Calculated properties

Crystal  Symmetry  Functional  Unit cell volume (hexagonal axes) [Å³]  Number of formula units Z  Volume per atom [Å³]
rhombohedral Pd2S3  R-3m  r²SCAN+rVV10  246.5  3  16.43